Calculated properties

When trigonal Hg7 Mg1 O8 (P3m1) is calculated with PBEsol, the unit cell volume is 264.2 Å³ and the number of formula units Z is 1.

We ran r2SCAN on monoclinic O4 Sc1 Y1 (Cm) and found that its unit cell volume is 141.3 Å³, its number of formula units Z is 2 and its volume per atom is 11.78 Å³.

When rhombohedral Ag1 Cl2 Cs1 (R-3m) is calculated with r2SCAN, the unit cell volume (hexagonal axes, 12 atoms) is 586.5 Å³.

We ran r2SCAN+rVV10 on monoclinic ordered Ba0.5Ca0.5I2 (P2/m) and found that its unit cell volume is 273.4 Å³ and its number of atoms in the cell is 6.

When triclinic manganese hexafluorotitanate (P-1) is calculated with CHGNet 0.3.0 (machine-learned potential), the unit cell volume (Z = 1) is 123.5 Å³.

When Li2CO3 (P63/mcm) is calculated with r2SCAN, the unit cell volume is 96.48 Å³ and the number of formula units Z is 2.

We ran r2SCAN+rVV10 on Y3AlSb4 (Pmn21) and found that its unit cell volume is 1422 Å³, its number of formula units Z is 6 and its volume per atom is 29.63 Å³.

We ran PBEsol on tetragonal Co3 W1 (P4/mmm) and found that its unit cell volume (Z = 2) is 93.71 Å³.

We ran r2SCAN+D3(BJ) on Hf2TaS2Se4 (P3m1) and found that its unit cell volume is 208.4 Å³ and its number of atoms in the cell is 9.

When YOCl (R-3m) is calculated with vdW-DF-cx, the unit cell volume (hexagonal axes, 18 atoms) is 348.8 Å³ and the volume per atom is 19.38 Å³.

We ran r2SCAN on trigonal Hf1 Mn3 Zn8 (P3m1) and found that its unit cell volume is 177.5 Å³ and its number of formula units Z is 1.

When orthorhombic Ca1 La2 Mg2 (Cmcm) is calculated with r2SCAN, the unit cell volume is 657.8 Å³, the number of atoms in the cell is 20 and the volume per atom is 32.89 Å³.

When hexagonal Cd1 K2 (P6/mmm) is calculated with PBEsol, the unit cell volume (Z = 1) is 124.0 Å³.

When orthorhombic As2 Ge1 K2 (Ibam) is calculated with r2SCAN, the unit cell volume (20 atoms) is 617.6 Å³.

When cubic ordered Sn0.125Si0.375Ge0.5 (P-43m) is calculated with r2SCAN, the unit cell volume (8 atoms) is 184.4 Å³.

When KNaAl2Te4 (I-4) is calculated with HSE06, the unit cell volume is 568.0 Å³ and the number of formula units Z is 2.